Computed values

[r²SCAN] Sc3MgCu8 [P3m1]: energy above the convex hull = 8 meV atom⁻¹, cohesive energy of the solid = 3.97 eV/atom, total density of states (TDOS) at EF = 0.57 per eV per atom, Sommerfeld constant without mass enhancement = 16.0 mJ/(mol K²), density ρ = 6.35 g/cm3